With r²SCAN, we obtain for MgO3Zr (R3c) a unit cell volume (hexagonal axes) of 344.8 Å³, a number of formula units Z of 6 and a volume per atom of 11.49 Å³. Calculations on ZrRuN (Pmn21) with MACE-MPA-0 (machine-learned potential) yield a unit cell volume (6 atoms) of 79.89 Å³.